Simulation summary

compound	space group	theory	remark	result
RbCaAs	P4/nmm	PET-OMat-S+D3(BJ) (machine-learned potential)	-	cell volume 204.0 Å³; number of formula units Z 2; volume per atom 33.99 Å³
Cr2SiO4 (chromium(II) orthosilicate)	Fddd	AM05	it relaxed far from the starting structure	cell volume (Z = 8) 598.1 Å³; volume per atom 10.68 Å³